First-principles data

HSE06 hybrid DFT gives TaNbCu₃Al₃ [P4mm] a conventional cell volume (Z = 1) of 118.3 Å³.
rev-vdW-DF2 gives In₄AsPBi₂ [I4̄] a unit-cell volume of 525.6 Å³ and a number of atoms in the cell of 16.